Calculated properties

Si with an a-Hf₀.₅Zr₀.₅O₁.₇₁N₀.₁₉ overlayer
functional: r2SCAN
remark: a learned potential made the glass; this method failed its lab check
insulator density: 7.264 g/cm³
insulator's optical permittivity: 4.635

Si with an a-Al₀.₆Si₀.₄O₁.₇ overlayer
functional: r2SCAN
remark: a learned potential made the glass; this method failed its lab check
insulator density: 2.423 g/cm³
insulator's optical permittivity: 2.313

amorphous La0.6Si0.4O1.03N0.44 on GaN
functional: r2SCAN
remark: a learned potential made the glass
insulator density: 5.014 g/cm³
insulator's optical permittivity: 3.985

4H-SiC with an a-P₀.₈Ti₀.₂O₂.₄ overlayer
functional: r2SCAN
remark: a learned potential made the glass
insulator density: 2.097 g/cm³
insulator's optical permittivity: 2.366

GaN with an a-Nb₀.₅Si₀.₅O₁.₃₇N₀.₅₉ overlayer
functional: r2SCAN
remark: a learned potential made the glass
insulator density: 3.35 g/cm³
insulator's optical permittivity: 3.84

Ge with an a-Zn₀.₉Hf₀.₁O₀.₈N₀.₂ overlayer
functional: r2SCAN
remark: a learned potential made the glass; this method failed its lab check
insulator density: 5.757 g/cm³
insulator's optical permittivity: 4.603

GaN with an a-Ga₀.₆Sr₀.₄O₁.₃ overlayer
functional: r2SCAN
remark: a learned potential made the glass
insulator density: 4.605 g/cm³
insulator's optical permittivity: 3.148

4H-SiC with an a-Y₀.₅Zr₀.₅O₁.₀₇N₀.₄₆ overlayer
functional: r2SCAN
remark: a learned potential made the glass
insulator density: 5.12 g/cm³
insulator's optical permittivity: 4.96

GaN with an a-Si₀.₇Ge₀.₃O₂ overlayer
functional: r2SCAN
remark: a learned potential made the glass
insulator density: 2.598 g/cm³
insulator's optical permittivity: 2.217

4H-SiC with an a-Al₀.₉Sc₀.₁O₁.₅ overlayer
functional: r2SCAN
remark: a learned potential made the glass
insulator density: 2.88 g/cm³
insulator's optical permittivity: 2.71

GaN with an a-B₀.₇Mg₀.₃O₁.₃₅ overlayer
functional: r2SCAN
remark: a learned potential made the glass
insulator density: 1.971 g/cm³
insulator's optical permittivity: 2.144

Ge with an a-Mg₀.₇Ta₀.₃O₁.₄₅ overlayer
functional: r2SCAN
remark: a learned potential made the glass; this method failed its lab check
insulator density: 5.196 g/cm³
insulator's optical permittivity: 3.300